{"compound": "MnPt4", "space_group": "I4/m", "method": "r2SCAN", "relative change in magnetic moment per unit volumetric strain, (dM/M)/(dV/V)": 0.42, "bulk modulus under hydrostatic loading [GPa]": 226}
{"compound": "In2Al2Te5S", "space_group": "Cm", "method": "r2SCAN+D3(BJ)", "crystallographic density Dx [g/cm3]": 5.026, "mean nearest-neighbor separation [Å]": 2.606, "length of lattice vector a [Å]": 14.12, "cell parameter along the b axis [Å]": 4.066, "unit cell dimension c [Å]": 11.10, "lattice parameter β (conventional cell) [°]": 98.48}